[SCAN+rVV10] Mo2SSe2Te [P3m1]: cell volume V = 123.9 Å³, number of formula units Z = 1
[GGA-PBE] Zr4C3N [No. 166]: unit-cell volume (hexagonal axes) = 311.5 Å³, number of atoms in the cell = 24
[HSE06 hybrid DFT] In2Hf3N4 [No. 164]: volume of the conventional unit cell = 121.4 Å³, number of atoms in the cell = 9
[r2SCAN+rVV10] cesium tellurate [No. 62]: cell volume = 642.0 Å³, number of formula units Z = 4, volume per atom = 22.93 Å³
[MACE-MPA-0 (machine-learned potential)] Pb3Hf2SnO9 [P3m1]: cell volume V = 218.1 Å³, number of formula units Z = 1, volume per atom = 14.54 Å³
[r2SCAN+rVV10] TlDy4In3Se8 [No. 187]: cell volume (Z = 1) = 447.0 Å³
[r2SCAN meta-GGA] Ag3Cu2Al3 [No. 156]: unit cell volume (Z = 1) = 122.3 Å³
[r2SCAN+rVV10] Nb2OTe4Cl10 [P-1]: volume of the conventional unit cell = 465.0 Å³, number of atoms in the cell = 17